First-principles data

crystal	symmetry	system	functional	result
YMnGaO5	Pbam	temp. 300 K	r²SCAN+U	intragranular κ_lat along the a axis (grain size 100 nm) 4.6 W/(m·K); intragrain lattice thermal conductivity along b for a grain size of 100 nm 6.3 W/(m·K); phonon thermal conductivity in the c direction inside one 100 nm grain 8.2 W/(m·K)
Ca4NiO6	R-3c	temp. 300 K	r²SCAN+U	intragranular κ_lat along the a axis (grain size 100 nm) 3.8 W/(m·K); intragrain lattice thermal conductivity along b for a grain size of 100 nm 3.8 W/(m·K); phonon thermal conductivity in the c direction inside one 100 nm grain 5.0 W/(m·K)
TlSe-type KInS2	I4/mcm	temp. 300 K	DFT (r2SCAN)	intragranular κ_lat along the a axis (grain size 100 nm) 1.1 W/(m·K); intragrain lattice thermal conductivity along b for a grain size of 100 nm 1.1 W/(m·K); phonon thermal conductivity in the c direction inside one 100 nm grain 3.9 W/(m·K)
TmVO4	I41/amd	at 600 K	DFT (r2SCAN)	intragranular κ_lat along the a axis (grain size 100 nm) 2.9 W/(m·K); intragrain lattice thermal conductivity along b for a grain size of 100 nm 2.9 W/(m·K); phonon thermal conductivity in the c direction inside one 100 nm grain 3.8 W/(m·K)
Al3O3N	Pnma	temp. 600 K	DFT (r2SCAN)	intragranular κ_lat along the a axis (grain size 100 nm) 12 W/(m·K); intragrain lattice thermal conductivity along b for a grain size of 100 nm 11 W/(m·K); phonon thermal conductivity in the c direction inside one 100 nm grain 11 W/(m·K)
ErMnO3	Pnma	at 600 K	r²SCAN+U	intragranular κ_lat along the a axis (grain size 100 nm) 2.1 W/(m·K); intragrain lattice thermal conductivity along b for a grain size of 100 nm 2.8 W/(m·K); phonon thermal conductivity in the c direction inside one 100 nm grain 2.3 W/(m·K)
Y4TiSi2O9F6	Cmcm	temp. 300 K	DFT (r2SCAN)	intragranular κ_lat along the a axis (grain size 100 nm) 3.0 W/(m·K); intragrain lattice thermal conductivity along b for a grain size of 100 nm 2.8 W/(m·K); phonon thermal conductivity in the c direction inside one 100 nm grain 3.8 W/(m·K)
NiMn2O6	P-31m	temp. 300 K	r²SCAN+U	intragranular κ_lat along the a axis (grain size 100 nm) 11 W/(m·K); intragrain lattice thermal conductivity along b for a grain size of 100 nm 11 W/(m·K); phonon thermal conductivity in the c direction inside one 100 nm grain 6.6 W/(m·K)
Cr2VSe4	C2/m	temp. 300 K	DFT (r2SCAN)	intragranular κ_lat along the a axis (grain size 100 nm) 4.5 W/(m·K); intragrain lattice thermal conductivity along b for a grain size of 100 nm 7.2 W/(m·K); phonon thermal conductivity in the c direction inside one 100 nm grain 5.3 W/(m·K)
CaZn2Sb2	P-3m1	temp. 300 K	r²SCAN+rVV10	intragranular κ_lat along the a axis (grain size 100 nm) 3.0 W/(m·K); intragrain lattice thermal conductivity along b for a grain size of 100 nm 3.0 W/(m·K); phonon thermal conductivity in the c direction inside one 100 nm grain 1.2 W/(m·K)
FeIn(AsO4)2	I-4m2	temp. 600 K	r²SCAN+U	intragranular κ_lat along the a axis (grain size 100 nm) 1.9 W/(m·K); intragrain lattice thermal conductivity along b for a grain size of 100 nm 1.9 W/(m·K); phonon thermal conductivity in the c direction inside one 100 nm grain 2.0 W/(m·K)
BaSrAl4O8	Imm2	temp. 300 K	DFT (r2SCAN)	intragranular κ_lat along the a axis (grain size 100 nm) 3.0 W/(m·K); intragrain lattice thermal conductivity along b for a grain size of 100 nm 3.0 W/(m·K); phonon thermal conductivity in the c direction inside one 100 nm grain 2.6 W/(m·K)
BaPtF	R-3m	at 600 K	DFT (r2SCAN)	intragranular κ_lat along the a axis (grain size 100 nm) 2.8 W/(m·K); intragrain lattice thermal conductivity along b for a grain size of 100 nm 2.8 W/(m·K); phonon thermal conductivity in the c direction inside one 100 nm grain 0.93 W/(m·K)
tetragonal Ba2CoSi2O7	-	temp. 300 K	r²SCAN+U	intragranular κ_lat along the a axis (grain size 100 nm) 1.9 W/(m·K); intragrain lattice thermal conductivity along b for a grain size of 100 nm 1.9 W/(m·K); phonon thermal conductivity in the c direction inside one 100 nm grain 1.7 W/(m·K)
RbBa4Sb3O	I4/mcm	at 600 K	r²SCAN+rVV10	intragranular κ_lat along the a axis (grain size 100 nm) 0.48 W/(m·K); intragrain lattice thermal conductivity along b for a grain size of 100 nm 0.48 W/(m·K); phonon thermal conductivity in the c direction inside one 100 nm grain 0.57 W/(m·K)
GaSbO4	P21/c	at 300 K	DFT (r2SCAN)	intragranular κ_lat along the a axis (grain size 100 nm) 12 W/(m·K); intragrain lattice thermal conductivity along b for a grain size of 100 nm 10 W/(m·K); phonon thermal conductivity in the c direction inside one 100 nm grain 13 W/(m·K)
double perovskite Eu2HoTaO6	-	temp. 600 K	DFT (r2SCAN)	intragranular κ_lat along the a axis (grain size 100 nm) 1.8 W/(m·K); intragrain lattice thermal conductivity along b for a grain size of 100 nm 1.8 W/(m·K); phonon thermal conductivity in the c direction inside one 100 nm grain 1.8 W/(m·K)
strontium thiogallate (SrGa2S4)	Fddd	temp. 600 K	DFT (r2SCAN)	intragranular κ_lat along the a axis (grain size 100 nm) 1.4 W/(m·K); intragrain lattice thermal conductivity along b for a grain size of 100 nm 1.3 W/(m·K); phonon thermal conductivity in the c direction inside one 100 nm grain 0.75 W/(m·K)
Zn2MnSbO6	P1	temp. 600 K	r²SCAN+U	intragranular κ_lat along the a axis (grain size 100 nm) 2.7 W/(m·K); intragrain lattice thermal conductivity along b for a grain size of 100 nm 2.5 W/(m·K); phonon thermal conductivity in the c direction inside one 100 nm grain 2.6 W/(m·K)
CuIrSiS4	Imma	temp. 600 K	DFT (r2SCAN)	intragranular κ_lat along the a axis (grain size 100 nm) 4.4 W/(m·K); intragrain lattice thermal conductivity along b for a grain size of 100 nm 4.7 W/(m·K); phonon thermal conductivity in the c direction inside one 100 nm grain 3.9 W/(m·K)
Cd2OTe	I-42d	temp. 300 K	DFT (r2SCAN)	intragranular κ_lat along the a axis (grain size 100 nm) 1.5 W/(m·K); intragrain lattice thermal conductivity along b for a grain size of 100 nm 1.5 W/(m·K); phonon thermal conductivity in the c direction inside one 100 nm grain 1.4 W/(m·K)
Ge2TeSe	Pmc21	at 300 K	r²SCAN+rVV10	intragranular κ_lat along the a axis (grain size 100 nm) 2.6 W/(m·K); intragrain lattice thermal conductivity along b for a grain size of 100 nm 1.8 W/(m·K); phonon thermal conductivity in the c direction inside one 100 nm grain 0.90 W/(m·K)
Hg2SnSiP4	I-4	at 600 K	DFT (r2SCAN)	intragranular κ_lat along the a axis (grain size 100 nm) 0.65 W/(m·K); intragrain lattice thermal conductivity along b for a grain size of 100 nm 0.65 W/(m·K); phonon thermal conductivity in the c direction inside one 100 nm grain 0.55 W/(m·K)
Lu3RuO7	Amm2	at 600 K	DFT (r2SCAN)	intragranular κ_lat along the a axis (grain size 100 nm) 2.2 W/(m·K); intragrain lattice thermal conductivity along b for a grain size of 100 nm 1.5 W/(m·K); phonon thermal conductivity in the c direction inside one 100 nm grain 1.3 W/(m·K)
Ba3Mn2V4O14F2	C2/m	at 300 K	r²SCAN+U	intragranular κ_lat along the a axis (grain size 100 nm) 1.1 W/(m·K); intragrain lattice thermal conductivity along b for a grain size of 100 nm 2.1 W/(m·K); phonon thermal conductivity in the c direction inside one 100 nm grain 1.2 W/(m·K)
Mn3PtO8	R-3m	temp. 300 K	r²SCAN+U+rVV10	intragranular κ_lat along the a axis (grain size 100 nm) 38 W/(m·K); intragrain lattice thermal conductivity along b for a grain size of 100 nm 38 W/(m·K); phonon thermal conductivity in the c direction inside one 100 nm grain 2.2 W/(m·K)
CoSiF6	R-3	at 300 K	r²SCAN+U	intragranular κ_lat along the a axis (grain size 100 nm) 4.1 W/(m·K); intragrain lattice thermal conductivity along b for a grain size of 100 nm 4.1 W/(m·K); phonon thermal conductivity in the c direction inside one 100 nm grain 5.3 W/(m·K)
gillespite II (BaFeSi4O10)	-	temp. 300 K	r²SCAN+U	intragrain lattice thermal conductivity along b for a grain size of 100 nm 1.8 W/(m·K); phonon thermal conductivity in the c direction inside one 100 nm grain 0.67 W/(m·K)
SRO (SrRuO3)	C2/m	temp. 600 K	DFT (r2SCAN)	intragranular κ_lat along the a axis (grain size 100 nm) 2.2 W/(m·K); intragrain lattice thermal conductivity along b for a grain size of 100 nm 7.1 W/(m·K); phonon thermal conductivity in the c direction inside one 100 nm grain 2.7 W/(m·K)
barium manganese niobate (Ba3MnNb2O9)	P-3m1	temp. 600 K	r²SCAN+U	intragranular κ_lat along the a axis (grain size 100 nm) 2.0 W/(m·K); intragrain lattice thermal conductivity along b for a grain size of 100 nm 2.0 W/(m·K); phonon thermal conductivity in the c direction inside one 100 nm grain 1.7 W/(m·K)
ZnPtF6	R-3	temp. 600 K	DFT (r2SCAN)	intragranular κ_lat along the a axis (grain size 100 nm) 2.6 W/(m·K); intragrain lattice thermal conductivity along b for a grain size of 100 nm 2.6 W/(m·K); phonon thermal conductivity in the c direction inside one 100 nm grain 3.5 W/(m·K)
BeCdSn2P4	I-4	temp. 600 K	DFT (r2SCAN)	intragranular κ_lat along the a axis (grain size 100 nm) 3.7 W/(m·K); intragrain lattice thermal conductivity along b for a grain size of 100 nm 3.7 W/(m·K); phonon thermal conductivity in the c direction inside one 100 nm grain 3.0 W/(m·K)